First-principles data

Within r2SCAN meta-GGA, MoMnFe [Imma] is found to have a partial DOS of Mo 4d states at E_F per eV and Mo atom of 0.92, a partial DOS of Mn 3d states at E_F per eV and Mn atom of 0.64 and a partial DOS of Fe 3d states at E_F per eV and Fe atom of 0.87. K3ScCl6 [R-3] (+0.8% uniaxial strain along [0001]) was studied in DFT (PBEsol), where its E(ε) − E(0) equals 0.102 meV per atom and its σ (uniaxial, tension positive) equals 0.136 GPa. Within r2SCAN meta-GGA, V4AuGeN2 [P-6m2] is found to have a size of the spin moment per vanadium atom with spin-orbit interaction included of 0.87 μB and a total spin moment (SOC included) of 0.18 μB per formula unit. Within r2SCAN+rVV10, I-Cu2MoS4 [I-42m] (T/K = 600) is found to have a lattice thermal conductivity κ_L in the a direction of 4.4 W/m·K, a κ_L along b of 4.4 W/m·K and a κ_lat (c axis) of 0.86 W/m·K. AgVICl6 [P1] was studied in r2SCAN+rVV10, where its electric field gradient V_zz at Ag equals 3.65 ×10²¹ V/m², its (V_xx − V_yy)/V_zz at the Ag site equals 0.14, its electric field gradient V_zz at V equals 11.3 ×10²¹ V/m², its (V_xx − V_yy)/V_zz at the V site equals 0.08, its size of the V NMR quadrupolar coupling C_Q equals 14.2 MHz and its highest ν_NQR(V) equals 3.05 MHz. Within r2SCAN meta-GGA, CaPt3Sn2 [P6/mmm] is found to have an unscreened plasma frequency of 5.45 eV, a √⟨v_F²⟩ of 5.94 ×10⁵ m/s, an interconnect figure of merit ρλ of 12.5 ×10⁻¹⁶ Ω m², a minimum unscreened plasma frequency of 3.65 eV, a largest principal value of ω_p of 7.91 eV and a figure of merit ρλ along the optimal transport axis of 6.90 ×10⁻¹⁶ Ω m². NbClF8 [Pcca] was studied in r2SCAN+rVV10 shifted to the HSE06 gap, where its RI (long-wavelength limit) equals 1.61, its ε_∞ equals 2.60, its refractive index at 589 nm equals 1.63, its long-wavelength birefringence equals 0.095, its birefringence at a wavelength of 589 nm equals 0.100 and its reciprocal dispersive power equals 43. VRh4Zn2Ge [P4/mmm] was studied in r2SCAN meta-GGA, where its elastic constant C11 equals 323 GPa, its elastic constant C12 equals 131 GPa, its elastic constant C13 equals 180 GPa, its elastic constant C33 equals 281 GPa, its elastic constant C44 equals 94.8 GPa and its elastic constant C66 equals 59.2 GPa. AgNi(SO4)2 [C2/m] was studied in r2SCAN+U, where its mean atoms-in-molecules (AIM) basin volume for Ag equals 15.7 Å^3, its mean atoms-in-molecules (AIM) basin volume for Ni equals 8.7 Å^3, its mean atoms-in-molecules (AIM) basin volume for S equals 3.5 Å^3 and its mean atoms-in-molecules (AIM) basin volume for O equals 14.0 Å^3. Within HSE06 hybrid DFT, H at an interstitial site in anatase (TiO2) is found to have a donor ionization energy (0/1+) of 0.00 eV. ordered YSi0.5Ge1.5 [C2221] was studied in PET-OMAD-S (machine-learned potential), where its average volume per atom equals 20.5 Å3/atom. Within r2SCAN+rVV10, K3NaPo2 [Ibam] is found to have a mean atoms-in-molecules (AIM) basin volume for K of 25.8 Å^3, a mean atoms-in-molecules (AIM) basin volume for Na of 11.6 Å^3 and a mean atoms-in-molecules (AIM) basin volume for Po of 75.7 Å^3. Within r2SCAN with HSE06 band edges, Cl on O's site in α-GaPO4 [P3121] (site 6c at 0.13 0.73 0.8, in the growth that favours it most) is found to have a defect formation energy of the +1 charge state for E_F at the valence band edge of -2.36 eV, a defect formation energy of the 0 charge state for E_F at the valence band edge of 2.84 eV and a defect formation energy of the -1 charge state for E_F at the valence band edge of 7.31 eV. Within r2SCAN with HSE06 band edges, substitutional Ce on the Ga site in ordered Ga1.5Al0.5O3 [P-1] (Wyckoff position 2i (0.08, 0.32, 0.19), at the chemical potential limit that most favours the defect) is found to have a defect formation energy of the +1 charge state for E_F at the valence band edge of -1.07 eV and a defect formation energy of the 0 charge state for E_F at the valence band edge of 2.48 eV. Within r2SCAN meta-GGA, Li4RhIrGa2 [P-4m2] is found to have an average volume per atom of 13.1 Å3/atom. CuC2N3 [Cmcm] (strained +2.4% in shear between [001] and [100]) was studied in HSE06+D3(BJ) (remark: doubtful), where its directionally averaged hole effective mass (harmonic mean) equals 1.051 m₀. Within r2SCAN meta-GGA, the (10-11) surface of Zr3C2N [P-3m1] (ending in half a plane of N over Zr) is found to have a mean in-plane tensile surface stress of -0.2 N/m. Within r2SCAN meta-GGA, ErCo2Si2 [I4/mmm] is found to have an unscreened plasma frequency of 4.07 eV, a √⟨v_F²⟩ of 4.70 ×10⁵ m/s, an interconnect figure of merit ρλ of 15.0 ×10⁻¹⁶ Ω m², a minimum unscreened plasma frequency of 3.48 eV, a largest principal value of ω_p of 5.04 eV and a figure of merit ρλ along the optimal transport axis of 10.9 ×10⁻¹⁶ Ω m². Within r2SCAN meta-GGA, Pt4AuIn [P21/m] is found to have an In 5p orbital occupancy per atom of 2.2 and a mean energy of the filled indium 5p states measured from the Fermi level of -4.70 eV. Within r2SCAN meta-GGA, Be2Sn2AsP3 [C2] is found to have a Sn 5s orbital occupancy per atom of 1.3, an occupied Sn 5s band center relative to the valence band maximum of -8.02 eV, a Sn 5p orbital occupancy per atom of 2.2, an As 4s orbital occupancy per atom of 1.4, an occupied As 4s band center relative to the valence band maximum of -10.91 eV and an As 4p orbital occupancy per atom of 3.6. Hf2ZrN [Cmmm] was studied in r2SCAN meta-GGA, where its ΔH_f equals -1.04 eV atom⁻¹. SrLaPd2Sb2 [P-3m1] was studied in r2SCAN+rVV10, where its N(E_F) including spin-orbit coupling equals 0.26 per eV per atom. Pnnm CaBr2(010) on P-3m1 BaMg2As2(10-11) was studied in r2SCAN+rVV10 with HSE06 band edges, where its valence band offset E_v(CaBr2) − E_v(BaMg2As2) equals -2.64 eV and its conduction band offset E_c(CaBr2) − E_c(BaMg2As2) equals 1.67 eV. Within r2SCAN meta-GGA, YInSSe [R3m] is found to have a Debye temperature from elastic constants of 202.4 K.